[r2SCAN+rVV10] FrH4I3 (C2/m): electron effective mass = 0.86 m0
[PBEsol] Zn2HgS2Te (I-4m2), at 1.5 GPa: electron effective mass = 0.07 m0
[r2SCAN+rVV10] Rb2TiCl4F2 (C2/m): electron effective mass = 4.00 m0
[r2SCAN] Rb3ErF6 (Fm-3m): electron effective mass = 0.54 m0
[PBEsol] RbCu2AgTeSe (Cm): electron effective mass = 0.39 m0
[HSE06] In2Ga2S5Se (C2) (remark: doubtful: the cell isn't fully relaxed): electron effective mass = 0.09 m0
[r2SCAN+D3(BJ)] CuAl4InO8 (R3m): electron effective mass = 0.40 m0
[PBEsol] Hf4Ni4TlInSb2 (I-4) (remark: doubtful): electron effective mass = 0.46 m0
[r2SCAN+rVV10] DyErSe2Br2 (Pmm2): electron effective mass = 0.94 m0
[r2SCAN+U] Rb2KUO4 (C2/m): electron effective mass = 16.00 m0
[r2SCAN+rVV10] lithium propionate (P2_1/c): electron effective mass = 4.00 m0
[r2SCAN] BaSr3Zr4O12 (P-42m), -0.5% biaxial strain in the (001) plane: electron effective mass = 0.68 m0